DFT results

intermetallic La3CoRu (P2_1/m, No. 11) by r2SCAN -> La 5d contribution to N(E_F) in states per eV per La atom 0.63, La 4f contribution to N(E_F) in states per eV per La atom 0.064, Co 3d contribution to N(E_F) in states per eV per Co atom 0.37, Ru 4d contribution to N(E_F) in states per eV per Ru atom 0.31
RaNb5O8 (radium niobium oxide) (P4/m, No. 83) by r2SCAN -> Ra 6d contribution to N(E_F) in states per eV per Ra atom 0.018, Nb 4d contribution to N(E_F) in states per eV per Nb atom 0.31, O 2p contribution to N(E_F) in states per eV per O atom 0.035
intermetallic MnCoIrSn (F-43m, No. 216) by r2SCAN -> Mn 3d contribution to N(E_F) in states per eV per Mn atom 0.24, Co 3d contribution to N(E_F) in states per eV per Co atom 0.23, Ir 5d contribution to N(E_F) in states per eV per Ir atom 0.34, Sn 5s contribution to N(E_F) in states per eV per Sn atom 0.022, Sn 5p contribution to N(E_F) in states per eV per Sn atom 0.17
La3ZnN (lanthanum zinc nitride) (P4/mbm, No. 127) by r2SCAN+rVV10 -> La 5d contribution to N(E_F) in states per eV per La atom 1.03, La 4f contribution to N(E_F) in states per eV per La atom 0.082, Zn 3d contribution to N(E_F) in states per eV per Zn atom 0.017, N 2p contribution to N(E_F) in states per eV per N atom 0.047
Ru3B (Cmcm) by r2SCAN -> Ru 4d contribution to N(E_F) in states per eV per Ru atom 0.97, B 2p contribution to N(E_F) in states per eV per B atom 0.095
intermetallic SrMnBi2 (I4/mmm, No. 139) by r2SCAN+rVV10 -> Sr 4d contribution to N(E_F) in states per eV per Sr atom 0.29, Mn 3d contribution to N(E_F) in states per eV per Mn atom 0.033, Bi 6s contribution to N(E_F) in states per eV per Bi atom 0.005, Bi 6p contribution to N(E_F) in states per eV per Bi atom 0.20
intermetallic Mg2GaAl (C2/m, No. 12) by r2SCAN -> Ga 4s contribution to N(E_F) in states per eV per Ga atom 0.075, Ga 4p contribution to N(E_F) in states per eV per Ga atom 0.45, Al 3p contribution to N(E_F) in states per eV per Al atom 0.39
intermetallic Ca2Pt9Al16 (Immm, No. 71) by r2SCAN -> Ca 3d contribution to N(E_F) in states per eV per Ca atom 0.40, Pt 5d contribution to N(E_F) in states per eV per Pt atom 0.17, Al 3p contribution to N(E_F) in states per eV per Al atom 0.28
intermetallic Sc2Mg2Rh (I4/mmm, No. 139) by r2SCAN -> Sc 3d contribution to N(E_F) in states per eV per Sc atom 0.65, Rh 4d contribution to N(E_F) in states per eV per Rh atom 0.58
Sc6Rh5Zn (Immm) by r2SCAN -> Sc 3d contribution to N(E_F) in states per eV per Sc atom 0.43, Rh 4d contribution to N(E_F) in states per eV per Rh atom 0.32, Zn 3d contribution to N(E_F) in states per eV per Zn atom 0.019
intermetallic Pd5Ag2Au4 (P-1, No. 2) by r2SCAN -> Pd 4d contribution to N(E_F) in states per eV per Pd atom 0.44, Ag 4d contribution to N(E_F) in states per eV per Ag atom 0.037, Au 5d contribution to N(E_F) in states per eV per Au atom 0.090
intermetallic Mg2ZrAl (P4/mmm, No. 123) by r2SCAN -> Zr 4d contribution to N(E_F) in states per eV per Zr atom 1.13, Al 3p contribution to N(E_F) in states per eV per Al atom 0.19
intermetallic Sr2Au7Sn (P-4m2, No. 115) by r2SCAN -> Sr 4d contribution to N(E_F) in states per eV per Sr atom 0.25, Au 5d contribution to N(E_F) in states per eV per Au atom 0.070, Sn 5s contribution to N(E_F) in states per eV per Sn atom 0.049, Sn 5p contribution to N(E_F) in states per eV per Sn atom 0.53
Cs4Ag3NpBr12 (cesium silver neptunium bromide) (Im-3m, No. 229) by r2SCAN+U -> Ag 4d contribution to N(E_F) in states per eV per Ag atom 0.38, Np 6d contribution to N(E_F) in states per eV per Np atom 0.016, Np 5f contribution to N(E_F) in states per eV per Np atom 0.029, Br 4p contribution to N(E_F) in states per eV per Br atom 0.19
intermetallic CuAgAu (C2/m, No. 12) by r2SCAN -> Cu 3d contribution to N(E_F) in states per eV per Cu atom 0.089, Ag 4d contribution to N(E_F) in states per eV per Ag atom 0.040, Au 5d contribution to N(E_F) in states per eV per Au atom 0.073
AgBiAuTe3 (silver bismuth gold telluride) (P2_1/m, No. 11) by r2SCAN+rVV10 -> Ag 4d contribution to N(E_F) in states per eV per Ag atom 0.22, Bi 6s contribution to N(E_F) in states per eV per Bi atom 0.051, Bi 6p contribution to N(E_F) in states per eV per Bi atom 0.14, Au 5d contribution to N(E_F) in states per eV per Au atom 0.10, Te 5s contribution to N(E_F) in states per eV per Te atom 0.011, Te 5p contribution to N(E_F) in states per eV per Te atom 0.64